Computed values

## CeIr3 (Pm-3m)
PBE results
unit cell volume: 67.96 Å³
number of atoms in the cell: 4

## tetragonal FrTl2Cl3 (I4/mmm, No. 139)
r2SCAN+rVV10 results
unit cell volume (Z = 2): 436.8 Å³
volume per atom: 36.40 Å³

## ZnIr2Pd5 (Imma)
PET-MAD-S 1.6 (machine-learned potential) results
unit cell volume (Z = 4): 461.4 Å³

## cubic Mo4GaSe8 (F-43m, No. 216)
PBEsol results
unit cell volume: 1036 Å³
number of formula units Z: 4
volume per atom: 19.93 Å³

## rhombohedral Cd2Sn2ZnSe5 (R3m, No. 160)
PBEsol results
unit cell volume (hexagonal axes): 690.2 Å³
number of formula units Z: 3

## orthorhombic AuNCO (Cmcm, No. 63)
PBEsol results
remark: doubtful: two programs disagree under PBEsol
unit cell volume: 266.1 Å³
number of formula units Z: 4

## Cu3Au-type NbIr3
r2SCAN+rVV10 results
unit cell volume (4 atoms): 58.81 Å³

## trigonal ordered RbYSe1.5S0.5 (P3m1, No. 156)
r2SCAN+rVV10 results
unit cell volume (8 atoms): 234.3 Å³

## tetragonal YZnSbO (P4/nmm, No. 129)
r²SCAN results
unit cell volume (8 atoms): 156.4 Å³

## rhombohedral CuScSi2O6 (R32, No. 155)
r²SCAN results
unit cell volume (hexagonal axes): 255.6 Å³
number of formula units Z: 3
volume per atom: 8.520 Å³

## rhombohedral Y2Hf3Zn2 (R3m, No. 160)
r²SCAN results
unit cell volume (hexagonal axes): 469.8 Å³
number of atoms in the cell: 21

## tetragonal In2SbSe (P4/mmm, No. 123)
MACE-MPA-0 (machine-learned potential) results
unit cell volume: 108.8 Å³
number of formula units Z: 1